{"compound": "CoF6Ra", "space_group": "C2/m", "method": "r2SCAN+U", "net magnetic moment μ [μ_B/atom]": 0.0}
{"compound": "VMnCoNi", "space_group": "Pmmm", "method": "mBEEF", "remark": "doubtful", "net magnetic moment μ [μ_B/atom]": 0.7}